La4Sn2I3 (P-3m1) by isotropic Eliashberg theory in r²SCAN → superconducting critical temperature Tc (isotropic Migdal–Eliashberg, r2SCAN) 0.0 K